Calculated properties

Within r2SCAN + spin-orbit coupling, hole carriers in strontium zincate (Pna2$_1$, No. 33) (remark: The holes are so heavy that they may hop rather than move in bands, which the calculation assumes) is found to have a maximum S²σ/τ at 300 K of 12 ×10¹⁰ W/(m K² s), a maximum S²σ/τ at 600 K of 17 ×10¹⁰ W/(m K² s) and a maximum S²σ/τ at 900 K of 17 ×10¹⁰ W/(m K² s).